First-principles data

1. chalcopyrite BeGeN2, H at an interstitial site (H_i), under the most favorable growth conditions for the defect: r²SCAN with HSE06 band edges (remark: further charges may be stable) formation energy with Fermi level at valence band top (charge +1) -0.21 eV, formation energy with Fermi level at valence band top (charge -1) 6.39 eV
2. PtS2 in R-3m, As on S's site, in the growth that favours it most: r²SCAN+rVV10 with HSE06 band edges (remark: further charges may be stable) formation energy with Fermi level at valence band top (charge 0) 1.38 eV, formation energy with Fermi level at valence band top (charge -1) 2.25 eV
3. InGaS3 in Cmc21, In vacancy, in the growth that favours it most: r²SCAN+rVV10 with HSE06 band edges (remark: further charges may be stable) formation energy with Fermi level at valence band top (charge +3) 0.44 eV, formation energy with Fermi level at valence band top (charge +2) 0.67 eV, formation energy with Fermi level at valence band top (charge +1) 1.02 eV, formation energy with Fermi level at valence band top (charge 0) 2.59 eV, formation energy with Fermi level at valence band top (charge -1) 3.67 eV, formation energy with Fermi level at valence band top (charge -2) 5.25 eV
4. TeSeO4 in Cc, Sn-for-Te substitution (Sn_Te), under the most favorable growth conditions for the defect: r²SCAN with HSE06 band edges (remark: further charges may be stable) formation energy with Fermi level at valence band top (charge -1) 3.97 eV, formation energy with Fermi level at valence band top (charge -2) 6.30 eV